formula	space group	system	method	longitudinal modulus used as AMSET input [GPa]
Ga2Se5	I4/m, tetragonal	temperature: 900, bands: hse06, carriers: holes, doping: 19	strained cells' stresses (r2SCAN)	56
CuKSe	P63/mmc, hexagonal	-	strained cells' stresses (r2SCAN+rVV10)	78